DFT results

crystal  symmetry  method  result  expt.
leiteite (zinc metaarsenite)  -  r2SCAN+rVV10  ω_max 803 1/cm; average phonon frequency 347 1/cm; TD derived from the average phonon frequency 667 K; width of the widest forbidden frequency range between phonon bands 80 1/cm; phonon zero-point energy EZP 64.6 meV atom⁻¹; specific isochoric heat capacity cv at T = 298 K 0.480 J/g·K  -
BaNi(PO4)2  P-3, #147  r2SCAN+U  ω_max 1091 1/cm; average phonon frequency 479 1/cm; TD derived from the average phonon frequency 920 K; width of the widest forbidden frequency range between phonon bands 281 1/cm; phonon zero-point energy EZP 89.2 meV atom⁻¹; specific isochoric heat capacity cv at T = 298 K 0.510 J/g·K  -
CuPdP2O7  C2/c, #15  r2SCAN meta-GGA  ω_max 1236 1/cm; highest longitudinal-optic mode frequency at the Brillouin zone centre 1232 1/cm; average phonon frequency 490 1/cm; TD derived from the average phonon frequency 940 K; width of the widest forbidden frequency range between phonon bands 133 1/cm; phonon zero-point energy EZP 91.1 meV atom⁻¹  -
lanthanum fluorosulfide  P63/mmc, #194  r2SCAN meta-GGA  ω_max 403 1/cm; highest longitudinal-optic mode frequency at the Brillouin zone centre 403 1/cm; average phonon frequency 200 1/cm; TD derived from the average phonon frequency 383 K; width of the widest forbidden frequency range between phonon bands 20 1/cm; phonon zero-point energy EZP 37.2 meV atom⁻¹  -
Ir6Sn5B2  P-62m  r2SCAN meta-GGA  ω_max 659 1/cm; average phonon frequency 193 1/cm; TD derived from the average phonon frequency 370 K; width of the widest forbidden frequency range between phonon bands 230 1/cm; phonon zero-point energy EZP 35.9 meV atom⁻¹; specific isochoric heat capacity cv at T = 298 K 0.166 J/g·K  -
LiGaRh4O8  F-43m, #216  r2SCAN meta-GGA  ω_max 637 1/cm; highest longitudinal-optic mode frequency at the Brillouin zone centre 637 1/cm; average phonon frequency 399 1/cm; TD derived from the average phonon frequency 766 K; width of the widest forbidden frequency range between phonon bands 26 1/cm; phonon zero-point energy EZP 74.3 meV atom⁻¹  -
14H-silicon carbide  -  r2SCAN meta-GGA  ω_max 978 1/cm; highest longitudinal-optic mode frequency at the Brillouin zone centre 978 1/cm; average phonon frequency 602 1/cm; TD derived from the average phonon frequency 1156 K; width of the widest forbidden frequency range between phonon bands 110 1/cm; phonon zero-point energy EZP 112.0 meV atom⁻¹  SiC (3C, F-43m): Debye temperature 1200 K (300 K); SiC (cubic, F-43m): zone-centre LO phonon 972 cm⁻¹
In3O3N  R-3m, #166  r2SCAN meta-GGA  ω_max 708 1/cm; highest longitudinal-optic mode frequency at the Brillouin zone centre 708 1/cm; average phonon frequency 322 1/cm; TD derived from the average phonon frequency 617 K; width of the widest forbidden frequency range between phonon bands 77 1/cm; phonon zero-point energy EZP 59.8 meV atom⁻¹  -